First-principles data

When tetragonal InGa₄Bi₅ in No. 119 is calculated with SevenNet-l3i5 (machine-learned potential), the volume per atom is 34.8 Å^3/atom.

We ran r2SCAN on the Bi(4f) photoemission peak of rhombohedral BaBiO₃ in No. 148 (reference: bismuth, in space group 166) and found that its shift in binding energy is 0.33 eV, its initial-state shift is -0.44 eV and its screening contribution to the core-level shift is 0.77 eV.

We ran r2SCAN on tetragonal ZrNbGa in No. 129 (remark: elastically unstable) and found that its mass per unit volume is 7.42 g/cm³.

When Ca2Pd3ZnGa4 in P-4m2 is calculated with r2SCAN, the elastic stiffness constant C11 is 111 GPa, the elastic stiffness constant C12 is 58.5 GPa, the elastic stiffness constant C13 is 86.2 GPa, the elastic stiffness constant C33 is 113 GPa, the elastic stiffness constant C44 is 21.8 GPa and the elastic stiffness constant C66 is 15.2 GPa.

We ran r2SCAN on monoclinic KNaMg₂Si₄O₁₀F₂ in No. 12 (for T = 300 K) and found that its phonon frequency below which 50% of the heat is carried for a grain size of 100 nm is 160 1/cm and its phonon frequency below which 90% of the heat is carried for a grain size of 100 nm is 335 1/cm.

When the (010) surface of FePt3Ni4 in Immm (9.4 Å film) is calculated with r2SCAN, the net magnetic moment μ is 0.99 μ_B/atom.

We ran r2SCAN on tetragonal YPd₂Sn₂ in No. 139 and found that its principal component of the electric field gradient at the yttrium site is -0.23 ×10²¹ V/m², its electric field gradient asymmetry η at the yttrium nucleus is 0.00, its principal component of the electric field gradient at the palladium site is 1.19 ×10²¹ V/m², its electric field gradient asymmetry η at the palladium nucleus is 0.00, its Pd quadrupolar coupling constant CQ (absolute value) is 19.1 MHz and its highest NQR transition frequency for Pd is 5.72 MHz.

When a NbAs₂(201̄)/ScAlN₂(110) [wurtzite (10-10)] junction is calculated with r²SCAN+rVV10, the minimum distance across the interface d_min is 1.94 angstrom and the interface dipole (ID) is 2.27 eV.

We ran r2SCAN on full-Heusler Fe₂NbAl and found that its phonon cutoff frequency is 403 1/cm, its maximum ωLO(Γ) is 383 1/cm, its DOS-weighted average phonon frequency ωav is 263 1/cm, its first-moment Debye temperature is 505 K, its max. phononic bandgap width is 31 1/cm and its vibrational energy at 0 K is 48.9 meV/atom.

We ran r2SCAN on the 193Ir Mössbauer spectrum of Y2Ir3Zn in R-3m and found that its isomeric shift of iridium referred to Ir metal is 0.69 mm/s.

When orthorhombic BaSr₂UN₄ in No. 42 (temperature: 300) is calculated with Boltzmann equation in the hybrid HSE06, the orientationally averaged κph at T = 300 K from the BTE with HSE06 force constants is 4.04 W/(m·K), the HSE06-BTE phonon thermal conductivity at 300 K, minimised over all directions is 3.04 W/(m·K), the anisotropy factor κ_lat(max)/κ_lat(min) at T = 300 K from the BTE with the HSE06 hybrid functional is 1.88, the mean relative phonon linewidth at 300 K (BTE, HSE06) is 2.84 % and the coherence fraction κC/κL at 300 K (HSE06, BTE) is 5.74 %.

We ran r²SCAN+U+rVV10 on monoclinic CdMnInBr₅ in No. 15 and found that its occupation n_5p per In atom is 0.8, its occupation n_4p per Br atom is 5.6 and its band center ε_4p − E_VBM of occupied Br states is -2.26 eV.

When K3Y(BO3)2 in Pnnm is calculated with r2SCAN, the principal component of the electric field gradient at the yttrium site is 1.09 ×10²¹ V/m², the electric field gradient asymmetry η at the yttrium nucleus is 0.32, the principal component of the electric field gradient at the boron site is 2.63 ×10²¹ V/m², the electric field gradient asymmetry η at the boron nucleus is 0.01, the B quadrupolar coupling constant CQ (absolute value) is 2.58 MHz and the highest NQR transition frequency for B is 1.29 MHz.

We ran PBEsol + spin-orbit coupling on hexagonal Zr₅SiSb₃ in No. 193 and found that its temperature coefficient of resistance (TCR) at 300 K is 0.37 % per K, its volume resistivity at 77 K is 8.4 μΩ cm, its 300 K resistivity of a 8 nm line along the most conductive of the three axes is 65 μΩ cm, its current-weighted carrier mean free path ℓ (300 K) is 5.8 nm, its Drude relaxation time at 300 K is 15 fs and its carrier thermal conductivity at 300 K according to the Wiedemann–Franz law is 13 W/(m·K).

When monoclinic Ba₂EuUO₆ in No. 14 is calculated with r2SCAN, the Ba 5d partial density of states at the Fermi level per eV per Ba atom is 0.030, the Eu 5d partial density of states at the Fermi level per eV per Eu atom is 0.004, the Eu 4f partial density of states at the Fermi level per eV per Eu atom is 4.71, the U 6d partial density of states at the Fermi level per eV per U atom is 0.011, the U 5f partial density of states at the Fermi level per eV per U atom is 5.57 and the O 2p partial density of states at the Fermi level per eV per O atom is 0.037.

When monoclinic AgHgS in No. 14 is calculated with HSE06, the calculated Eg is 1.71 eV.